Within r2SCAN, AlZn₂Au₄Ag (R-3m) is found to have a reflectivity at 450 nm of 75 %, a reflectivity at 550 nm of 71 %, a reflectivity at 633 nm of 72 % and a reflectivity at 650 nm of 73 %.

FeLaSi₂ (R-3m) was studied in r2SCAN, where its reflectivity at 450 nm equals 42 %, its reflectivity at 550 nm equals 44 %, its reflectivity at 633 nm equals 47 % and its reflectivity at 650 nm equals 48 %.

Th₄Si₂AsSe (I4/mmm) was studied in r2SCAN+rVV10, where its reflectivity at 450 nm equals 40 %, its reflectivity at 550 nm equals 38 %, its reflectivity at 633 nm equals 39 % and its reflectivity at 650 nm equals 39 %.

Within r2SCAN, GaZn₂PdBa (Imm2) is found to have a reflectivity at 450 nm of 53 %, a reflectivity at 550 nm of 59 %, a reflectivity at 633 nm of 66 % and a reflectivity at 650 nm of 66 %.

Within r2SCAN, VTi₂Mg (P4/mmm) is found to have a reflectivity at 450 nm of 54 %, a reflectivity at 550 nm of 52 %, a reflectivity at 633 nm of 50 % and a reflectivity at 650 nm of 50 %.

Au₂V₄CN (P-3m1) was studied in r2SCAN, where its reflectivity at 450 nm equals 54 %, its reflectivity at 550 nm equals 63 %, its reflectivity at 633 nm equals 62 % and its reflectivity at 650 nm equals 60 %.

Within r2SCAN, Zn₆Sr₄F₁₉ (I23) is found to have a reflectivity at 450 nm of 3 %, a reflectivity at 550 nm of 1 %, a reflectivity at 633 nm of 0.0 % and a reflectivity at 650 nm of 0.0 %.

Within r2SCAN, Sn₂Ni₉Ti (P4/mmm) is found to have a reflectivity at 450 nm of 56 %, a reflectivity at 550 nm of 62 %, a reflectivity at 633 nm of 64 % and a reflectivity at 650 nm of 65 %.

Within r2SCAN, AlAgLa (C2/m) is found to have a reflectivity at 450 nm of 52 %, a reflectivity at 550 nm of 57 %, a reflectivity at 633 nm of 56 % and a reflectivity at 650 nm of 56 %.

Bi₂RuLa₄ (I4/mmm) was studied in r2SCAN+rVV10, where its reflectivity at 450 nm equals 45 %, its reflectivity at 550 nm equals 43 %, its reflectivity at 633 nm equals 40 % and its reflectivity at 650 nm equals 40 %.

Within r2SCAN+rVV10, NiIn2SnTe (P4/mmm) is found to have a reflectivity at 450 nm of 61 %, a reflectivity at 550 nm of 63 %, a reflectivity at 633 nm of 61 % and a reflectivity at 650 nm of 61 %.

Within r2SCAN, Mn2PdPt (I4/mmm) is found to have a reflectivity at 450 nm of 66 %, a reflectivity at 550 nm of 65 %, a reflectivity at 633 nm of 65 % and a reflectivity at 650 nm of 64 %.

Within r2SCAN, AlIn₂AuBa (I4mm) is found to have a reflectivity at 450 nm of 53 %, a reflectivity at 550 nm of 54 %, a reflectivity at 633 nm of 60 % and a reflectivity at 650 nm of 60 %.

Within r2SCAN, SnSc₂ (P6₃/mmc) is found to have a reflectivity at 450 nm of 46 %, a reflectivity at 550 nm of 51 %, a reflectivity at 633 nm of 47 % and a reflectivity at 650 nm of 47 %.

Within r2SCAN, In₃RuMgLa (Pmma) is found to have a reflectivity at 450 nm of 53 %, a reflectivity at 550 nm of 54 %, a reflectivity at 633 nm of 56 % and a reflectivity at 650 nm of 56 %.

Within r2SCAN+rVV10, Ca3Rh2Bi3 (Cmcm) is found to have a reflectivity at 450 nm of 37 %, a reflectivity at 550 nm of 42 %, a reflectivity at 633 nm of 47 % and a reflectivity at 650 nm of 48 %.

Co₃Ti₂Ge₂ (R3m) was studied in r2SCAN, where its reflectivity at 450 nm equals 54 %, its reflectivity at 550 nm equals 53 %, its reflectivity at 633 nm equals 53 % and its reflectivity at 650 nm equals 53 %.

Ca5LaPt6 (Cmmm) was studied in r2SCAN, where its reflectivity at 450 nm equals 51 %, its reflectivity at 550 nm equals 65 %, its reflectivity at 633 nm equals 67 % and its reflectivity at 650 nm equals 67 %.

Within r2SCAN, Hf3NiAl3Si2 (P-62m) is found to have a reflectivity at 450 nm of 51 %, a reflectivity at 550 nm of 54 %, a reflectivity at 633 nm of 53 % and a reflectivity at 650 nm of 53 %.

Within r2SCAN+rVV10, BiAu₂BaAs (P2₁/m) is found to have a reflectivity at 450 nm of 47 %, a reflectivity at 550 nm of 45 %, a reflectivity at 633 nm of 48 % and a reflectivity at 650 nm of 48 %.

Within r2SCAN+rVV10, Hf₄PTe₅ (C2/m) is found to have a reflectivity at 450 nm of 37 %, a reflectivity at 550 nm of 46 %, a reflectivity at 633 nm of 49 % and a reflectivity at 650 nm of 50 %.

GaV₈ (Fmmm) was studied in r2SCAN, where its reflectivity at 450 nm equals 53 %, its reflectivity at 550 nm equals 54 %, its reflectivity at 633 nm equals 57 % and its reflectivity at 650 nm equals 58 %.

In₄ZnPt (P4/mmm) was studied in r2SCAN, where its reflectivity at 450 nm equals 75 %, its reflectivity at 550 nm equals 71 %, its reflectivity at 633 nm equals 68 % and its reflectivity at 650 nm equals 68 %.

Within r2SCAN, CuHfLa (P4/nmm) is found to have a reflectivity at 450 nm of 56 %, a reflectivity at 550 nm of 57 %, a reflectivity at 633 nm of 61 % and a reflectivity at 650 nm of 62 %.